Calculated properties

r²SCAN with HSE06 band edges predicts that a Li_i center in cuprite (Cu2O) (at the defect's most favorable μ limit) has a formation energy at the VBM for charge state 0 of 2.64 eV.
r²SCAN with HSE06 band edges predicts that a F_O center in PbTi2O6 (C2/m) (chemical potentials from equilibrium with the compound's decomposition products, position 4i, (x, y, z) = (0.35, 0, 0.89)) has a formation energy at the VBM for charge state +1 of -1.61 eV and a formation energy at the VBM for charge state 0 of 0.61 eV.
r²SCAN with HSE06 band edges predicts that interstitial Y in Y2Mo3O12 (Pba2) (in the growth that favours it most) (remark: further charges may be stable) has a formation energy at the VBM for charge state +3 of -7.30 eV and a formation energy at the VBM for charge state +2 of -4.96 eV.
r²SCAN with HSE06 band edges predicts that a Mg_Cu center in Cu3PSe4 (I-42m) (2a site (0, 0, 0), most favorable growth conditions for the defect) (remark: further charges may be stable) has a formation energy at the VBM for charge state +1 of 0.47 eV and a formation energy at the VBM for charge state 0 of 1.40 eV.
r²SCAN+rVV10 with HSE06 band edges gives a Cd_Hg center in ordered Hg0.75Cd0.25S (I-42m) (Wyckoff position 4d (0, 0.5, 0.25), growth conditions most favorable for the defect) a formation energy at the VBM for charge state +2 of 0.37 eV and a formation energy at the VBM for charge state 0 of -0.07 eV.
r²SCAN+rVV10 with HSE06 band edges predicts that a Ca_i center in olivine-type Ca2SiSe4 (at the defect's most favorable μ limit) (remark: further charges may be stable) has a formation energy at the VBM for charge state +2 of -0.84 eV, a formation energy at the VBM for charge state +1 of 1.68 eV and a formation energy at the VBM for charge state 0 of 4.06 eV.
r²SCAN with HSE06 band edges gives Cu on Zr's site in KCuZrS3 (Cmcm) (in the growth that favours it most) a formation energy at the VBM for charge state -3 of 3.17 eV.
r²SCAN+rVV10 with HSE06 band edges predicts that a Mg_Ac center in CaAcAgTe3 (P21/m) (at the defect's most favorable μ limit) has a formation energy at the VBM for charge state 0 of 1.68 eV and a formation energy at the VBM for charge state -1 of 1.72 eV.
r²SCAN with HSE06 band edges predicts that Bi on Pb's site in Pb5ZrTi4O15 (Cmm2) (site 4e at 0 0.2 -0.01, in the growth that favours it most) (remark: further charges may be stable) has a formation energy at the VBM for charge state +1 of -1.75 eV and a formation energy at the VBM for charge state 0 of 1.24 eV.
r²SCAN with HSE06 band edges predicts that a H_i center in CaP4O11 (Cmce) (at the defect's most favorable μ limit) has a formation energy at the VBM for charge state +1 of -2.23 eV, a formation energy at the VBM for charge state 0 of 2.70 eV and a formation energy at the VBM for charge state -1 of 5.75 eV.
r²SCAN+rVV10 with HSE06 band edges gives a F_Se center in Nb2Se9 (P-1) (most favourable growth environment for this defect, position 2i, (x, y, z) = (0.23, 0.43, 0.09)) (remark: further charges may be stable) a formation energy at the VBM for charge state 0 of 0.77 eV and a formation energy at the VBM for charge state -1 of 1.37 eV.
r²SCAN+rVV10 with HSE06 band edges gives an As_S center in AsSF (P21/m) (at the defect's most favorable μ limit) a formation energy at the VBM for charge state +1 of 0.93 eV, a formation energy at the VBM for charge state 0 of 1.14 eV and a formation energy at the VBM for charge state -1 of 3.27 eV.
r²SCAN with HSE06 band edges gives an As_Sn center in Nb2NiRuSn2 (I-42d) (at the defect's most favorable μ limit) (remark: further charges may be stable) a formation energy at the VBM for charge state +1 of -0.05 eV and a formation energy at the VBM for charge state 0 of 0.51 eV.
r²SCAN with HSE06 band edges predicts that a Mg_Ac center in AcSF (P4/nmm) (at the defect's most favorable μ limit) (remark: further charges may be stable) has a formation energy at the VBM for charge state 0 of 2.54 eV and a formation energy at the VBM for charge state -1 of 3.30 eV.
r²SCAN with HSE06 band edges gives an Al_Ge center in Cu2CdGeTe2S2 (C2) (at the defect's most favorable μ limit) a formation energy at the VBM for charge state 0 of 1.25 eV and a formation energy at the VBM for charge state -1 of 1.29 eV.
r²SCAN with HSE06 band edges gives a V_Si center in MgCdSi2As4 (I-4) (Wyckoff position 2d (0, 0.5, 0.75), growth conditions most favorable for the defect) (remark: further charges may be stable) a formation energy at the VBM for charge state -3 of 6.21 eV and a formation energy at the VBM for charge state -4 of 7.92 eV.
r²SCAN with HSE06 band edges predicts that interstitial S in TlTaS3 (Pnma) (in the growth that favours it most) (remark: further charges may be stable) has a formation energy at the VBM for charge state +4 of -1.15 eV, a formation energy at the VBM for charge state +3 of -0.77 eV, a formation energy at the VBM for charge state +2 of -0.35 eV, a formation energy at the VBM for charge state +1 of 0.66 eV and a formation energy at the VBM for charge state 0 of 1.16 eV.
r²SCAN with HSE06 band edges gives a Zn_Se center in ZnRh2Se4 (Fd-3m) (at the defect's most favorable μ limit) (remark: further charges may be stable) a formation energy at the VBM for charge state +1 of 1.52 eV and a formation energy at the VBM for charge state 0 of 2.81 eV.
r²SCAN+rVV10 with HSE06 band edges predicts that a P_Se center in rhombohedral InSe (3a site (0, 0, 0.28), most favorable growth conditions for the defect) has a formation energy at the VBM for charge state 0 of 1.47 eV and a formation energy at the VBM for charge state -1 of 1.52 eV.
r²SCAN with HSE06 band edges gives a V_S center in Sr(SCN)2 (C2/c) (reservoirs: phases into which the host would decompose) (remark: further charges may be stable) a formation energy at the VBM for charge state 0 of 1.51 eV.
r²SCAN with HSE06 band edges predicts that a V_Y center in Y3BiO3 (C2/m) (most favourable growth environment for this defect, position 4i, (x, y, z) = (0.13, 0, 0.9)) (remark: further charges may be stable) has a formation energy at the VBM for charge state -3 of 1.19 eV.
r²SCAN with HSE06 band edges predicts that interstitial O in Rb2Cd(SeO3)2 (R-3m) (in the growth that favours it most) (remark: further charges may be stable) has a formation energy at the VBM for charge state 0 of 0.81 eV, a formation energy at the VBM for charge state -1 of 4.75 eV and a formation energy at the VBM for charge state -2 of 8.86 eV.
r²SCAN+rVV10 with HSE06 band edges predicts that a H_i center in Sr3AlAs3 (Cmce) (at the defect's most favorable μ limit) has a formation energy at the VBM for charge state +1 of 0.41 eV and a formation energy at the VBM for charge state -1 of 2.47 eV.
r²SCAN with HSE06 band edges gives C on P's site in Hg2Ge2AsP3 (C2) (site 2b at 0 0.27 0.5, in the growth that favours it most) a formation energy at the VBM for charge state 0 of 2.88 eV and a formation energy at the VBM for charge state -1 of 2.89 eV.